According to r2SCAN, Ba3CoN3 (P63/m) has a magnetic moment of 0.00 μB/formula unit.
At the r2SCAN level, CoNaAsO₄ (R-3) shows a magnetic moment of 3.00 μB/formula unit.